HOPu (No. 129) by r²SCAN shifted to the HSE06 gap => refractive index at long wavelengths 2.49, electronic permittivity 6.19, refractive index at 589 nm 3.18, birefringence at long wavelengths 0.346, birefringence at 589 nm 1.387, onset of direct absorption at 1 per μm 2.24 eV